First-principles data

r2SCAN+rVV10 run on zirconium silicate (100)/barium zincate (10-10) junction finished: W_sep = 1.68 J/m2, minimum distance across the interface d_min = 2.00 Å, interface dipole = 2.31 eV
r2SCAN+rVV10 run on I41/amd Sn(100) on I4/mmm ZrAl3(001), fit 2 finished: W_sep = 2.07 J/m2, minimum distance across the interface d_min = 2.91 Å, contact potential difference V_CPD = -0.152 eV
r2SCAN+rVV10 run on RbSmSe₂(10-14)/RbTmS₂(10-11) junction finished: W_sep = 0.32 J/m2, minimum distance across the interface d_min = 3.02 Å, interface dipole = 0.74 eV
r2SCAN+rVV10 run on HfW₂(110)/aluminum antimonide (110) junction (remark: this method failed a lab check: work of separation) finished: W_sep = 2.98 J/m2
r2SCAN+rVV10 run on Si₃Ge(112) [diamond structure (110)]/cubic cadmium selenide (110) junction finished: W_sep = 1.21 J/m2, minimum distance across the interface d_min = 2.32 Å, interface dipole = 0.75 eV
r2SCAN+rVV10 run on Zr₂InN(0001)/calcium fluoride (111) junction (remark: this method failed a lab check: work of separation) finished: W_sep = 0.602 J/m2
r2SCAN+rVV10 run on sodium bromide (100)/zinc monoantimonide (010) junction finished: W_sep = 0.217 J/m2, minimum distance across the interface d_min = 2.67 Å, interface dipole = -0.754 eV
r2SCAN+rVV10 run on I-42d AgInTe2(110) on F-43m CdTe(110) finished: W_sep = 0.735 J/m2, minimum distance across the interface d_min = 2.76 Å, interface dipole = 0.0925 eV